Computed values

When WSc2B6 (P6/mmm) is calculated with r2SCAN, the EFG tensor eigenvalue Vzz for Sc is 0.90 ×10²¹ V/m², the electric field gradient asymmetry η at the scandium nucleus is 0.00, the modulus of the scandium nuclear quadrupole coupling e²Qq/h is 4.79 MHz, the max. NQR freq. (Sc) is 1.03 MHz, the EFG tensor eigenvalue Vzz for W is 20.2 ×10²¹ V/m² and the electric field gradient asymmetry η at the tungsten nucleus is 0.00.
We ran r2SCAN on Sm4Si2O7S3 (I4_1/amd) and found that its 5d orbital population per Sm atom (occupied states) is 1.4, its DOS-weighted average of E − E_VBM over occupied Sm 5d states is -3.72 eV, its 3p orbital population per Si atom (occupied states) is 0.9, its DOS-weighted average of E − E_VBM over occupied Si 3p states is -6.07 eV, its 2p orbital population per O atom (occupied states) is 5.0 and its DOS-weighted average of E − E_VBM over occupied O 2p states is -4.44 eV.
When electrons in AgCdAlTe3 (Cm) is calculated with r2SCAN+SOC (remark: The undoped crystal's own electrons and holes change the coefficient by 10 μV/K or more up to 10¹⁸ per cm³ at 900 K, and the second set's often at heavier doping and lower temperature too. Those values hang on the gap, and on giving electrons and holes the same relaxation time. r2SCAN usually makes a gap too narrow. HSE06 gives these bands a gap of 1.22 eV), the Seebeck coefficient (1e+18 cm⁻³ doping, 900 K) is -464 μV K⁻¹, the Seebeck coefficient (1e+19 cm⁻³ doping, 900 K) is -296 μV K⁻¹ and the Seebeck coefficient (1e+20 cm⁻³ doping, 900 K) is -183 μV K⁻¹.
When In3Au2AgY3 (P-62m) is calculated with r2SCAN, the position of the reflectivity dip is 510 nm and the reflectance at the local minimum of the reflection spectrum is 46 %.
We ran r2SCAN on Au5Mg4Y (P4/mmm) and found that its B0 is 90 GPa.
We ran r2SCAN on Ga3Ru4Ge (Pmmm) and found that its modulus of rigidity (G) is 96.5 GPa, its modulus of elasticity is 253 GPa, its lateral contraction ratio ν is 0.31, its density is 10.6 g/cm³, its incompressibility K is 226 GPa and its A^U is 0.01.
We ran r2SCAN on CuPt4Sr2P3 (P-4m2) and found that its color coordinate L* is 74, its CIELAB a* is -1, its CIE b* is 2 and its CIE 1976 a,b chroma is 2.
When Co3Ni4 (I4/mmm) (at 2 GPa) is calculated with MEAM (force field), the volume is 10.9 Å³/atom.